{"formula": "yttrium scandate", "sg": "#185", "case": "Sc_Y + Y_Sc antisite pair, charge: 0", "xc": "r²SCAN", "antisite pair formation energy (nearby sites) [eV]": 0.96}
{"formula": "1T-tantalum carbosulfide", "case": "C_S + S_C antisite pair, charge: 0", "xc": "r2SCAN+rVV10", "antisite pair formation energy (nearby sites) [eV]": 4.48}
{"formula": "pyroxene-type BiGaO3", "case": "Bi_Ga + Ga_Bi antisite pair, charge: 0", "xc": "r²SCAN", "antisite pair formation energy (nearby sites) [eV]": 1.79}
{"formula": "CaRu2As2", "sg": "#139", "case": "As_Ru + Ru_As antisite pair, charge: 0", "xc": "r²SCAN", "antisite pair formation energy (nearby sites) [eV]": 3.91}
{"formula": "Sr3AlSb3", "sg": "#64", "case": "Al_Sr + Sr_Al antisite pair, charge: 0", "xc": "r2SCAN+rVV10", "antisite pair formation energy (nearby sites) [eV]": 3.14}
{"formula": "Ba2Zn2As2O", "sg": "#194", "case": "As_Zn + Zn_As antisite pair, charge: 0", "xc": "r²SCAN", "antisite pair formation energy (nearby sites) [eV]": 3.18}
{"formula": "BaAl2As2", "sg": "#14", "case": "Al_Ba + Ba_Al antisite pair, charge: 0", "xc": "r2SCAN+rVV10", "remark": "ends as another defect, in which an exchanged atom lies far from the site that it was given", "antisite pair formation energy (nearby sites) [eV]": 2.99}
{"formula": "Pt2Al3", "sg": "#164", "case": "Al_Pt + Pt_Al antisite pair, charge: 0", "xc": "r²SCAN", "antisite pair formation energy (nearby sites) [eV]": 2.70}